{"formula": "Fd-3m LuRh2(110) on R3m GeTe(11-20)", "xc": "r2SCAN+rVV10", "remark": "this method failed a lab check: work of separation", "work of separation per unit area [J/m²]": 2.53}
{"formula": "Fm-3m TiN(100)/Imm2 Cu2SnTe3(010)", "xc": "r2SCAN+rVV10", "work of separation per unit area [J/m²]": 0.57, "shortest nearest-neighbour distance across the interface [Å]": 2.01, "Φ(TiN) − Φ(Cu2SnTe3) [eV]": -1.72}
{"formula": "I-42m NiSi3P4(100)/I4/mmm Ba4Sb2O(001)", "xc": "r2SCAN+rVV10", "work of separation per unit area [J/m²]": 0.96, "shortest nearest-neighbour distance across the interface [Å]": 2.60, "interfacial dipole energy [eV]": 2.08}
{"formula": "P-3m1 SrZn2As2(0001)/P-3m1 Ac2O3(0001)", "xc": "r2SCAN+rVV10", "work of separation per unit area [J/m²]": 1.53, "shortest nearest-neighbour distance across the interface [Å]": 2.05, "interfacial dipole energy [eV]": 1.97}
{"formula": "Fm-3m Ir(100)/P4/nmm LaOCl(001)", "xc": "r2SCAN+rVV10", "remark": "this method failed a lab check: work of separation", "work of separation per unit area [J/m²]": 0.777}
{"formula": "I-42d MgGeAs2(001)/I-42d AgAlS2(101)", "xc": "r2SCAN+rVV10", "work of separation per unit area [J/m²]": 1.05, "shortest nearest-neighbour distance across the interface [Å]": 2.32, "interfacial dipole energy [eV]": 0.00}
{"formula": "P63/mmc Sm(0001) on Fm-3m HfO2(111)", "xc": "r2SCAN+rVV10", "remark": "this method failed a lab check: work of separation", "work of separation per unit area [J/m²]": 1.78}
{"formula": "Fm-3m Al(100)/Fm-3m RbI(100)", "xc": "r2SCAN+rVV10", "remark": "this method failed a lab check: work of separation", "work of separation per unit area [J/m²]": 0.243}
{"formula": "R-3m CuRhO2(01-12) on I41/amd HfSiO4(110)", "xc": "r2SCAN+rVV10", "work of separation per unit area [J/m²]": 1.13, "shortest nearest-neighbour distance across the interface [Å]": 1.89, "interfacial dipole energy [eV]": -0.68}
{"formula": "P21/c Bi2O3(010)/R-3m CuAlO2(01-12)", "xc": "r2SCAN+rVV10", "work of separation per unit area [J/m²]": 0.55, "shortest nearest-neighbour distance across the interface [Å]": 1.89, "interfacial dipole energy [eV]": -0.60}
{"formula": "Fd-3m LaMg2(111)/C2/c CaAl4O7(100)", "xc": "r2SCAN+rVV10", "remark": "this method failed a lab check: work of separation", "work of separation per unit area [J/m²]": 1.19}
{"formula": "Im-3m Mo(111)/Pnma GeSe(100)", "xc": "r2SCAN+rVV10", "remark": "this method failed a lab check: work of separation", "work of separation per unit area [J/m²]": 2.83}
{"formula": "Pmmn Cu3Al(001)/Fm-3m RbI(100)", "xc": "r2SCAN+rVV10", "remark": "this method failed a lab check: work of separation", "work of separation per unit area [J/m²]": 0.412}
{"formula": "Pnma Cr3C2(001)/Fd-3m Si(100)", "xc": "r2SCAN+rVV10", "remark": "this method failed a lab check: work of separation", "work of separation per unit area [J/m²]": 3.20}
{"formula": "Pm-3m Ba3SnO(100)/I-42d CaGeN2(001)", "xc": "r2SCAN+rVV10", "remark": "this method failed a lab check: work of separation", "work of separation per unit area [J/m²]": 2.09}
{"formula": "I4/m Ti5Se4(110)/Immm Ti3B4(001)", "xc": "r2SCAN+rVV10", "work of separation per unit area [J/m²]": 2.10, "shortest nearest-neighbour distance across the interface [Å]": 2.44, "Φ(Ti5Se4) − Φ(Ti3B4) [eV]": -0.26}